BiCuO<sub>2</sub> (space group No. 12)
functional: DFT (r2SCAN)
position of the strongest infrared absorption band: 229 cm⁻¹
absolute infrared intensity of the most intense band: 586 km/mol
total integrated IR intensity: 2357 km/mol
highest polar LO phonon frequency: 706 cm⁻¹